{"compound": "TiAl(110) grown on Ca3PN(110)", "method": "r²SCAN+rVV10", "shortest distance across [Å]": 2.91, "interface dipole [eV]": 2.05}
{"compound": "Fm-3m VN(100) on Fm-3m KI(110)", "method": "r²SCAN+rVV10", "shortest distance across [Å]": 2.92, "interface dipole [eV]": 0.449}
{"compound": "Au(111) grown on BaWO4(112), fit 3", "method": "r²SCAN+rVV10", "shortest distance across [Å]": 2.29, "interface dipole [eV]": 0.419}
{"compound": "TiC(100) grown on PbTe(100)", "method": "r²SCAN+rVV10", "shortest distance across [Å]": 2.17}
{"compound": "Fm-3m Al(100) on Fm-3m PbS(100)", "method": "r²SCAN+rVV10", "shortest distance across [Å]": 2.35, "interface dipole [eV]": 0.550}
{"compound": "NiS(10-11) grown on MgAl2O4(111)", "method": "r²SCAN+rVV10", "shortest distance across [Å]": 1.99, "interface dipole [eV]": 2.76}
{"compound": "P63/mmc Ti2AlN(0001) on R-3c TeO3(01-12)", "method": "r²SCAN+rVV10", "shortest distance across [Å]": 1.96, "interface dipole [eV]": -2.89}
{"compound": "LaS(100) grown on hexagonal Si3N4(10-10)", "method": "r²SCAN+rVV10", "shortest distance across [Å]": 2.29, "interface dipole [eV]": -2.93}
{"compound": "Hf(0001) grown on hexagonal CdSe(10-10)", "method": "r²SCAN+rVV10", "shortest distance across [Å]": 2.68, "interface dipole [eV]": -0.537}
{"compound": "rhombohedral Al2O3(0001) grown on SiC2N4(111)", "method": "r²SCAN+rVV10", "shortest distance across [Å]": 1.63}
{"compound": "WSi2(001) grown on Lu2O3(100)", "method": "r²SCAN+rVV10", "shortest distance across [Å]": 1.62, "interface dipole [eV]": 0.382}
{"compound": "Co2Si(100) grown on Cs2SnCl6(100)", "method": "r²SCAN+rVV10", "shortest distance across [Å]": 2.38, "interface dipole [eV]": 1.16}